Crystal; Symmetry; Method; Result
hexagonal Zn3GaAl3; P6_3/m; r²SCAN; "mean net atomic charge of Zn from Bader analysis -0.26 e; mean net atomic charge of Ga from Bader analysis -0.66 e; mean net atomic charge of Al from Bader analysis 0.48 e"
rhombohedral Ta3Mo(PO4)6; R3; r²SCAN+U; "mean net atomic charge of Ta from Bader analysis 3.18 e; mean net atomic charge of Mo from Bader analysis 2.18 e; mean net atomic charge of P from Bader analysis 3.92 e; mean net atomic charge of O from Bader analysis -1.47 e"
trigonal RbPrCr2O8; P-3m1; r²SCAN; "mean net atomic charge of Rb from Bader analysis 0.91 e; mean net atomic charge of Pr from Bader analysis 2.36 e; mean net atomic charge of Cr from Bader analysis 2.21 e; mean net atomic charge of O from Bader analysis -0.96 e"
trigonal Rh2Au3Zn4; P-3m1; r²SCAN; "mean net atomic charge of Rh from Bader analysis -0.37 e; mean net atomic charge of Au from Bader analysis -0.52 e; mean net atomic charge of Zn from Bader analysis 0.57 e"
trigonal LaCu3Se3; P-31m; r²SCAN; "mean net atomic charge of La from Bader analysis 1.72 e; mean net atomic charge of Cu from Bader analysis 0.37 e; mean net atomic charge of Se from Bader analysis -0.95 e"
TaPd5Pt2; Pbam; r²SCAN; "mean net atomic charge of Ta from Bader analysis 1.78 e; mean net atomic charge of Pd from Bader analysis -0.14 e; mean net atomic charge of Pt from Bader analysis -0.55 e"
C14H14Cl2N2O4Zn; C2/c; r²SCAN+rVV10; "mean net atomic charge of N from Bader analysis -1.23 e; mean net atomic charge of H from Bader analysis 0.27 e; mean net atomic charge of Zn from Bader analysis 1.18 e; mean net atomic charge of C from Bader analysis 0.27 e; mean net atomic charge of O from Bader analysis -1.24 e; mean net atomic charge of Cl from Bader analysis -0.69 e"
orthorhombic SnGeSe2; Pmn2_1; r²SCAN+rVV10; "mean net atomic charge of Sn from Bader analysis 0.90 e; mean net atomic charge of Ge from Bader analysis 0.66 e; mean net atomic charge of Se from Bader analysis -0.78 e"